Computed values

Compound, Method, Remark, Result
PtS2(0001) [P-3m1]/InSe(0001) [R3m] heterointerface, r²SCAN+rVV10 with HSE06 band edges, -, VBO (film relative to the substrate) -0.20 eV; CBO (film relative to the substrate) -0.12 eV
GeS(100) [Pnma]/ErNiSb(110) [F-43m] heterointerface, r²SCAN+rVV10 with HSE06 band edges, 4f levels left out, VBO (film relative to the substrate) -1.28 eV; CBO (film relative to the substrate) 0.01 eV
AlF3(10-14) [R-3c]/Sr2Nb2O7(010) [Cmc21] heterointerface, r²SCAN+rVV10 with HSE06 band edges, -, VBO (film relative to the substrate) -1.96 eV; CBO (film relative to the substrate) 4.73 eV
Lu2WO6(001) [P2/c]/ZrO2(110) [Fm-3m] heterointerface, r²SCAN+rVV10 with HSE06 band edges, -, VBO (film relative to the substrate) -0.46 eV; CBO (film relative to the substrate) -0.72 eV
SiC(110) [F-43m]/BaAgSb(11-20) [P63/mmc] heterointerface, r²SCAN+rVV10 with HSE06 band edges, -, VBO (film relative to the substrate) -1.28 eV; CBO (film relative to the substrate) 0.59 eV
Pmc21 AlInN2(100) [wurtzite (11-20)] on Fm-3m RbF(100), r²SCAN+rVV10 with HSE06 band edges, -, VBO (film relative to the substrate) 6.17 eV; CBO (film relative to the substrate) 0.948 eV
BeO(11-20) [P63mc]/CdTe(110) [F-43m] heterointerface, r²SCAN+rVV10 with HSE06 band edges, -, VBO (film relative to the substrate) -3.21 eV; CBO (film relative to the substrate) 5.10 eV
Pnma YFeO3(110) on Cmc21 Si2N2O(110), r²SCAN+rVV10 with HSE06 band edges, -, VBO (film relative to the substrate) -0.53 eV; CBO (film relative to the substrate) -3.55 eV
BaMg2Sb2(10-11) [P-3m1]/Zr3GeO8(101) [I-42m] heterointerface, r²SCAN+rVV10 with HSE06 band edges, -, VBO (film relative to the substrate) 4.03 eV; CBO (film relative to the substrate) -0.52 eV
P63mc InN(10-10) on P4/nmm SmSF(001), r²SCAN+rVV10 with HSE06 band edges, 4f levels left out, VBO (film relative to the substrate) -0.357 eV; CBO (film relative to the substrate) -1.71 eV
R-3m KLuS2(10-14) on I4mm Pb2ZrTiO6(110) [perovskite (100)], r²SCAN+rVV10 with HSE06 band edges, -, VBO (film relative to the substrate) 1.29 eV
CdSe(110) [F-43m]/Ba2ZrO4(001) [I4/mmm] heterointerface, r²SCAN+rVV10 with HSE06 band edges, -, VBO (film relative to the substrate) 0.648 eV; CBO (film relative to the substrate) -2.57 eV
MgSe(100) [Fm-3m]/CaZnF4(001) [I41/a] heterointerface, r²SCAN+rVV10 with HSE06 band edges, -, VBO (film relative to the substrate) 4.41 eV; CBO (film relative to the substrate) -0.88 eV
"CaCN2(01-12) [R-3m]/Si(110) [Fd-3m] heterointerface, coincidence cell 3", r²SCAN+rVV10 with HSE06 band edges, -, VBO (film relative to the substrate) -3.16 eV; CBO (film relative to the substrate) 0.575 eV
PbS(100) [Fm-3m]/Tl2PtCl6(100) [Fm-3m] heterointerface, r²SCAN+rVV10 with HSE06 band edges, -, VBO (film relative to the substrate) 2.23 eV
Fm-3m NaF(100) on Fm-3m Rb2PtCl6(100), r²SCAN+rVV10 with HSE06 band edges, -, VBO (film relative to the substrate) -2.21 eV; CBO (film relative to the substrate) 3.61 eV
LaLuO3(100) [Pnma]/NaLuS2(10-14) [R-3m] heterointerface, r²SCAN+rVV10 with HSE06 band edges, -, VBO (film relative to the substrate) -1.48 eV; CBO (film relative to the substrate) 1.83 eV
HfS2(0001) [P-3m1]/RbDyO2(0001) [R-3m] heterointerface, r²SCAN+rVV10 with HSE06 band edges, 4f levels left out, VBO (film relative to the substrate) -0.382 eV; CBO (film relative to the substrate) -3.57 eV
SiC(100) [F-43m]/SiC2N4(100) [Pn-3m] heterointerface, r²SCAN+rVV10 with HSE06 band edges, -, VBO (film relative to the substrate) 1.49 eV; CBO (film relative to the substrate) -1.85 eV
Sr2In2O5(100) [Ima2]/AlAs(110) [F-43m] heterointerface, r²SCAN+rVV10 with HSE06 band edges, -, VBO (film relative to the substrate) -1.39 eV; CBO (film relative to the substrate) -1.07 eV
NaBr(100) [Fm-3m]/CrN(100) [Fm-3m] heterointerface, r²SCAN+rVV10 with HSE06 band edges, -, VBO (film relative to the substrate) -2.77 eV; CBO (film relative to the substrate) 0.946 eV
HfZrO4(001) [P21] [ferroelectric hafnia (100)]/BiVO4(010) [C2/c] heterointerface, r²SCAN+rVV10 with HSE06 band edges, -, VBO (film relative to the substrate) -0.911 eV; CBO (film relative to the substrate) 1.67 eV
BAsO4(100) [I-4]/GaN(100) [F-43m] heterointerface, r²SCAN+rVV10 with HSE06 band edges, -, VBO (film relative to the substrate) -2.70 eV; CBO (film relative to the substrate) 1.04 eV
TaRuSb(110) [F-43m]/Ba2BiSbO6(10-14) [R-3] heterointerface, r²SCAN+rVV10 with HSE06 band edges, -, VBO (film relative to the substrate) 1.49 eV
Sc2Te3(001) [Fddd]/SnF4(001) [I4/mmm] heterointerface, r²SCAN+rVV10 with HSE06 band edges, -, VBO (film relative to the substrate) 5.61 eV; CBO (film relative to the substrate) 0.39 eV
BaH2(100) [Pnma]/Ge(100) [Fd-3m] heterointerface, r²SCAN+rVV10 with HSE06 band edges, -, VBO (film relative to the substrate) -2.82 eV; CBO (film relative to the substrate) 0.393 eV
"F-43m AlSb(110) on P42/mnm SnO2(101), fit 2", r²SCAN+rVV10 with HSE06 band edges, -, VBO (film relative to the substrate) 2.99 eV; CBO (film relative to the substrate) 1.70 eV
BiS2(10-1) [C2/m]/YOF(01-12) [R-3m] heterointerface, r²SCAN+rVV10 with HSE06 band edges, -, VBO (film relative to the substrate) 2.52 eV; CBO (film relative to the substrate) -2.72 eV
AlAs(110) [F-43m]/CdSnP2(110) [I-42d] heterointerface, r²SCAN+rVV10, not checked against measurements, VBO (film relative to the substrate) -0.27 eV; CBO (film relative to the substrate) 0.57 eV
Ca4P2O(101) [I4/mmm]/Ba2CaWO6(110) [I4/m] heterointerface, r²SCAN+rVV10 with HSE06 band edges, -, VBO (film relative to the substrate) 2.95 eV; CBO (film relative to the substrate) 0.744 eV
"P42/mnm MgF2(100) on P4/nmm BaHfN2(001), fit 2", r²SCAN+rVV10 with HSE06 band edges, -, VBO (film relative to the substrate) -8.69 eV; CBO (film relative to the substrate) -1.20 eV
ZnSe(110) [F-43m]/PbZrO3(001) [Pbam] heterointerface, r²SCAN+rVV10 with HSE06 band edges, -, VBO (film relative to the substrate) 1.32 eV; CBO (film relative to the substrate) 0.132 eV